Simulation summary

formula & system & method & remark & m*_DOS (all valleys, 300 K) [m0] & effective density of states (300 K) [×10¹⁹ per cm³] & modelled thermopower at 300 K for a carrier density of 1 × 10¹⁸ cm⁻³ [μV K⁻¹] & highest model-predicted power factor (PF) at 300 K [μW/(cm K²)] & ε∞ & static dielectric constant ε0 \\
\hline
CdI2-type hafnium disulfide & n-type carriers & PBEsol on HSE06 bands & The power factor isn't converged with the carriers' mesh of wavevectors & 2.1 & 7.9 & -550 & 11 & 7.50 & 31.1 \\